First-principles data

At the hybrid DFT (HSE06) level, FeB-type lanthanum monosilicide shows a conventional cell volume (8 atoms) of 205.0 Å³. At the DFT (PBE) level, tetragonal Ba3CaN2O in P4/mmm, #123 shows a conventional cell volume of 174.0 Å³ and a number of formula units Z of 1. At the DFT (r2SCAN) level, CaTe2 in Pa-3 shows a conventional cell volume (Z = 4) of 434.5 Å³. According to DFT (PBEsol), tetragonal CoLaNSn in P4/nmm, #129 has a conventional cell volume (8 atoms) of 141.1 Å³. According to DFT (r2SCAN), tetragonal BeSiTe4Tl2 in I-42m, #121 has a conventional cell volume of 484.0 Å³, a number of formula units Z of 2 and a volume per atom of 30.25 Å³. According to r2SCAN+rVV10, monoclinic K2P2S6Tl2 in C2/m, #12 has a conventional cell volume (24 atoms) of 649.9 Å³. At the HSE06+D3 level, orthorhombic Se2TeY2 in Immm, #71 shows a conventional cell volume of 301.9 Å³ and a number of atoms in the cell of 10. According to DFT (PBEsol), Ni5As in Cmmm has a conventional cell volume (Z = 2) of 129.6 Å³. At the HSE06+D3 level, cubic neon in Im-3m, #229 (remark: doubtful: two programs disagree under rVV10) shows a conventional cell volume (2 atoms) of 36.26 Å³. At the PET-OMAD-S (machine-learned potential) level, BeZn2CdSeTe3 in Cm shows a conventional cell volume (16 atoms) of 423.2 Å³. According to DFT (r2SCAN), tetragonal As4BeMgSn2 in I-42m, #121 has a conventional cell volume (16 atoms) of 395.7 Å³. At the MACE-MPA-0+D3(BJ) (machine-learned potential) level, cubic calcium pyrotantalate in Fd-3m, #227 shows a conventional cell volume (88 atoms) of 1155 Å³. According to DFT (PBE), orthorhombic CNNbW in Pmm2, #25 has a conventional cell volume of 43.01 Å³, a number of formula units Z of 1 and a volume per atom of 10.75 Å³. According to DFT (PBEsol), Hf3Pt2NiAl3 in P-62m has a conventional cell volume (Z = 1) of 148.8 Å³ and a volume per atom of 16.53 Å³. At the DFT (r2SCAN) level, orthorhombic AgBeF5Sr in Cmcm, #63 shows a conventional cell volume of 493.1 Å³ and a number of atoms in the cell of 32. According to DFT (r2SCAN), Ti3Mn2RuSi3 in Amm2 has a conventional cell volume of 237.6 Å³, a number of formula units Z of 2 and a volume per atom of 13.20 Å³. At the SOGGA11 level, orthorhombic HfN4Zr3 in Pmmm, #47 shows a conventional cell volume of 94.04 Å³ and a number of formula units Z of 1. According to DFT (r2SCAN), NbRh2Au in P4/mmm has a conventional cell volume of 61.28 Å³ and a number of atoms in the cell of 4. According to r2SCAN+D4, LiSe in C2/m has a conventional cell volume (24 atoms) of 523.4 Å³. According to DFT (PBEsol), Ti3Zn in Pmm2 has a conventional cell volume of 63.17 Å³ and a number of atoms in the cell of 4. At the DFT (PBE) level, rhombohedral BiGa2Sb in R3m, #160 shows a conventional cell volume (hexagonal axes) of 379.3 Å³ and a number of atoms in the cell of 12. At the MACE-MPA-0 (machine-learned potential) level, trigonal GePb2Se2Te in P3m1, #156 shows a conventional cell volume of 177.7 Å³, a number of formula units Z of 1 and a volume per atom of 29.62 Å³. According to DFT (PBEsol), monoclinic Ge2O8PbSi in C2, #5 has a conventional cell volume (Z = 2) of 358.4 Å³ and a volume per atom of 14.93 Å³. At the DFT (PBEsol) level, rock-salt tantalum carbide shows a conventional cell volume (8 atoms) of 87.52 Å³ and a volume per atom of 10.94 Å³. At the DFT (r2SCAN) level, hexagonal B2C2Ta2W in P6_3/mmc, #194 shows a conventional cell volume of 149.7 Å³, a number of formula units Z of 2 and a volume per atom of 10.69 Å³. At the r2SCAN+U level, cubic F6KMn2 in Fm-3m, #225 shows a conventional cell volume (36 atoms) of 519.8 Å³. According to PET-MAD-S 1.6 (machine-learned potential), Zr2GaC in R-3m has a conventional cell volume (hexagonal axes, 12 atoms) of 204.3 Å³. At the DFT (PBEsol) level, Tl2PbO2 in P-3m1 shows a conventional cell volume of 102.2 Å³, a number of formula units Z of 1 and a volume per atom of 20.44 Å³. According to DFT (PBEsol), SrMgGa in Pnma has a conventional cell volume of 317.9 Å³, a number of atoms in the cell of 12 and a volume per atom of 26.49 Å³. At the DFT (r2SCAN) level, DyYbHf in P312 shows a conventional cell volume (Z = 12) of 1076 Å³. According to r2SCAN+rVV10, tetragonal H4IN in P4/nmm, #129 has a conventional cell volume of 158.5 Å³, a number of atoms in the cell of 12 and a volume per atom of 13.21 Å³. At the r2SCAN+rVV10 level, rhombohedral As2Hf2TaTe2 in R-3m, #166 shows a conventional cell volume (hexagonal axes) of 500.4 Å³ and a number of formula units Z of 3.